Simulation summary

| Crystal | Space group | Method | Result |
|---|---|---|---|
| monoclinic AgGa2Te3I | Cm | r2SCAN+rVV10 | effective mass of electrons along the crystallographic b axis 0.18 m₀; electron effective mass along a direction 10° from [001] 0.50 m₀; electron effective mass at 10° from the normal to the bc plane 2.0 m₀ |
| orthorhombic Fr(O2)4 | Immm | r²SCAN | electron effective mass along [100] 3.0 m₀; effective mass of electrons along the crystallographic b axis 3.3 m₀; effective electron mass in the c direction 6.9 m₀ |
| orthorhombic ordered InI0.25Cl0.75 | Cmmm | r2SCAN+rVV10 | electron effective mass along [100] 0.26 m₀; effective mass of electrons along the crystallographic b axis 0.36 m₀; effective electron mass in the c direction 0.40 m₀ |
| hexagonal Ce3BeCrS7 | P6_3 | r²SCAN | in-plane (ab) electron effective mass 13 m₀; effective electron mass in the c direction 2.3 m₀ |